| formula | space group | method | result |
|---|---|---|---|
| trigonal Zr₂YN₃ | P3̄m1 | DFT-r2SCAN | volume of the conventional unit cell (6 atoms) 76.63 Å³; volume per atom 12.77 Å³ |
| Cr2F7 | C2/c | r2SCAN+U | volume of the conventional unit cell 481.3 Å³; number of atoms in the cell 36; volume per atom 13.37 Å³ |
| trigonal MoHfN₂ | P3̄m1 | DFT-PBE | volume of the conventional unit cell (Z = 1) 44.04 Å³ |
| BeTe | F-43m | CAM-B3LYP | volume of the conventional unit cell 179.3 Å³; number of atoms in the cell 8 |